Computed values

When a cadmium-site vacancy in CdZn4Se4S (space group Imm2, No. 44) is calculated with HSE06 hybrid DFT (remark: further charges may be stable), the (2+/0) CTL above the VBM is 0.41 eV, the (2+/0) CTL below the CBM is 1.89 eV, the (0/2-) CTL above the VBM is 0.79 eV and the (0/2-) CTL below the CBM is 1.51 eV.
When interstitial Ta in AlTaO4 (space group Pbcn) is calculated with DD-RSH-CAM (remark: further charges may be stable), the (0/1-) CTL above the VBM is 4.88 eV and the (0/1-) CTL below the CBM is 1.29 eV.